DFT results

VNb3AgS8 (R3m); r²SCAN+rVV10; spin polarisation of the current 0.0 %